Simulation summary

| crystal | space group | system | method | result |
|---|---|---|---|---|
| GaAgTeSe | #24 | - | HSE06 hybrid DFT | calculated least direct gap 1.32 eV |
| K2NaCaBr5 | Cmc21 | - | r2SCAN+rVV10 | calculated least direct gap 4.84 eV |
| CoCd3Ca3O8 | #166 | - | HSE06 hybrid DFT | calculated least direct gap 2.98 eV |
| Ca2YBiO6 | R3 | - | HSE06 hybrid DFT | calculated least direct gap 3.96 eV; calculated band gap with spin-orbit coupling 3.84 eV; calculated least direct gap with spin-orbit coupling 3.98 eV |
| UYF6 | #225 | - | HSE06 hybrid DFT | calculated least direct gap 2.21 eV |
| MnGeAs2 | #122 | on the r2SCAN structure | G₀W₀@r2SCAN+U | calculated least direct gap 1.94 eV |
| ZrBr2Cl2 | #13 | - | HSE06 hybrid DFT | calculated least direct gap 4.05 eV; calculated band gap with spin-orbit coupling 3.99 eV |
| Ba2CaGaTe5 | Cmc21 | - | HSE06 hybrid DFT | calculated least direct gap 0.68 eV |
| CeTe2Br2 | #12 | - | r2SCAN+rVV10 | calculated least direct gap 0.23 eV; calculated band gap with spin-orbit coupling 0.19 eV |
| Ba2OAtF | #12 | - | HSE06 hybrid DFT | calculated least direct gap 4.15 eV; calculated band gap with spin-orbit coupling 3.44 eV; calculated least direct gap with spin-orbit coupling 3.45 eV |
| cobaltomenite (CoSeO3·2H2O) | - | - | HSE06 hybrid DFT | calculated least direct gap 4.82 eV |
| Cd2CuCs3F9 | #12 | - | HSE06 hybrid DFT | calculated least direct gap 4.07 eV |
| VTaF6 | #166 | - | HSE06 hybrid DFT | calculated least direct gap 2.30 eV |
| ordered HgTe0.25S0.75 | #31 | - | HSE06 hybrid DFT | calculated least direct gap 0.28 eV; calculated band gap with spin-orbit coupling 0.20 eV; calculated least direct gap with spin-orbit coupling 0.20 eV |
| Li6WP4 | P63mc | - | HSE06 hybrid DFT | calculated least direct gap 1.75 eV; calculated band gap with spin-orbit coupling 1.75 eV; calculated least direct gap with spin-orbit coupling 1.75 eV |
| GdCuW2O8 | P-1 | - | r2SCAN meta-GGA | calculated least direct gap 1.58 eV; calculated band gap with spin-orbit coupling 1.48 eV |
| BaP | #189 | - | r2SCAN+rVV10 | calculated least direct gap 0.84 eV |
| C6H4Ag2N2O5 | #14 | - | HSE06 hybrid DFT | calculated least direct gap 2.91 eV; calculated band gap with spin-orbit coupling 2.88 eV |
| AlSbO3 | R-3 | - | HSE06+D3 | calculated least direct gap 4.67 eV; calculated band gap with spin-orbit coupling 3.67 eV; density 4.91 g/cm³; energy above competing phases 8 meV/atom |
| BeSiO3 | #39 | - | HSEsol | calculated least direct gap 7.71 eV; density 2.72 g/cm³; energy above competing phases 29 meV/atom |
| NpRbI4 | #2 | - | r2SCAN+rVV10 | calculated least direct gap 1.78 eV; calculated band gap with spin-orbit coupling 1.44 eV |
| Sn3Cd5Ge2N10 | #33 | - | HSE06 hybrid DFT | calculated least direct gap 1.32 eV; calculated band gap with spin-orbit coupling 1.32 eV |
| ZrIBr2 | #40 | - | HSE06 hybrid DFT | calculated least direct gap 0.95 eV |
| C12H8MnN2Se3Sn | #2 | - | HSE06 hybrid DFT | calculated least direct gap 2.34 eV; calculated band gap with spin-orbit coupling 2.33 eV |